Calculated properties

compound & symmetry & functional & result \\
\hline
VRb$_{6}$P$_{4}$ & P6$_{3}$mc, no. 186 & r2SCAN+rVV10 & energy above hull 8 meV/atom; cohesive energy 2.68 eV/atom; states at Fermi level 0.92 per eV per atom; unenhanced Sommerfeld coefficient 23.8 mJ/(mol K²); density 3.02 g/cm³ \\
OsRa$_{2}$O$_{4}$ & I4/mmm, no. 139 & DFT-r2SCAN & energy above hull 70 meV/atom; cohesive energy 5.29 eV/atom; states at Fermi level 0.21 per eV per atom; unenhanced Sommerfeld coefficient 3.50 mJ/(mol K²); density 10.23 g/cm³; formation energy with spin-orbit coupling -2.097 eV/atom \\
Zr4As3P & R-3m & DFT-r2SCAN & energy above hull 75 meV/atom; cohesive energy 5.69 eV/atom; states at Fermi level 0.45 per eV per atom; unenhanced Sommerfeld coefficient 8.48 mJ/(mol K²); density 6.48 g/cm³ \\
AlZn$_{2}$Zr$_{2}$ & Cmmm, no. 65 & DFT-r2SCAN & energy above hull 20 meV/atom; cohesive energy 4.01 eV/atom; states at Fermi level 0.43 per eV per atom; unenhanced Sommerfeld coefficient 5.00 mJ/(mol K²); density 6.34 g/cm³ \\
RuY$_{3}$Br$_{3}$ & P2$_{1}$/m, no. 11 & r2SCAN+rVV10 & energy above hull 7 meV/atom; cohesive energy 4.87 eV/atom; states at Fermi level 0.28 per eV per atom; unenhanced Sommerfeld coefficient 4.62 mJ/(mol K²); density 5.13 g/cm³ \\
Zn$_{4}$Ni$_{15}$Sc & P4/mmm, no. 123 & DFT-r2SCAN & energy above hull 36 meV/atom; cohesive energy 4.14 eV/atom; states at Fermi level 0.65 per eV per atom; unenhanced Sommerfeld coefficient 30.6 mJ/(mol K²); density 8.72 g/cm³ \\
La2MgGa7 & P-4m2 & DFT-r2SCAN & energy above hull 21 meV/atom; cohesive energy 3.50 eV/atom; states at Fermi level 0.48 per eV per atom; unenhanced Sommerfeld coefficient 11.4 mJ/(mol K²); density 6.31 g/cm³ \\
GaAg$_{4}$Mg$_{3}$ & I4/mmm, no. 139 & DFT-r2SCAN & energy above hull 5 meV/atom; cohesive energy 2.60 eV/atom; states at Fermi level 0.20 per eV per atom; unenhanced Sommerfeld coefficient 3.84 mJ/(mol K²); density 6.81 g/cm³ \\